When orthorhombic AcBr2I in Cmcm is calculated with r2SCAN + SOC, the r2SCAN gap with SOC is 3.11 eV.
We ran HSE06 + SOC on hole carriers in monoclinic AgCuIn2Se2Te2 in C2 and found that its Seebeck coefficient at 900 K and a carrier concentration of 1e+18 cm⁻³ is 293 μV/K, its Seebeck coefficient at 900 K and a carrier concentration of 1e+19 cm⁻³ is 424 μV/K, its Seebeck coefficient at 900 K and a carrier concentration of 1e+20 cm⁻³ is 247 μV/K and its Seebeck coefficient at 900 K and a carrier concentration of 1e+21 cm⁻³ is 112 μV/K.
We ran r2SCAN+rVV10 on orthorhombic Cs2Sb2Sn in Ibam and found that its electron effective mass along [001] is 0.45 m_e, its effective electron mass in the a direction is 5.4 m_e and its electron effective mass along b is 10 m_e.
When Se vacancy in MgCdSe2 in P-4m2 is calculated with HSE06 (remark: further charges may be stable), the (2+/0) defect level above the top of the valence band is 1.43 eV and the (2+/0) defect level below the bottom of the conduction band is 1.06 eV.
We ran HSE06 on C on O's site in amorphous Zr2Al2O7 (mean over sites) (remark: this method failed its lab check; a learned potential made the glass) and found that its Hubbard correlation energy U_eff of the center with charge +1 is 0.25 eV, its Hubbard correlation energy U_eff of the center with charge 0 is 0.43 eV and its Hubbard correlation energy U_eff of the center with charge -1 is -0.10 eV.
We ran r2SCAN on tetragonal Rh2Si2Tb in I4/mmm and found that its average net Bader charge per Tb atom is 1.66 e, its average net Bader charge per Rh atom is -1.05 e and its average net Bader charge per Si atom is 0.22 e.
When monoclinic Cl6K2Po in P21/c is calculated with r2SCAN+rVV10, the volume per atom is 29 Å³ per atom.
We ran r2SCAN on the spinel Cr2CuSe4(111) surface and found that its surface formation energy is 0.8 J m-2.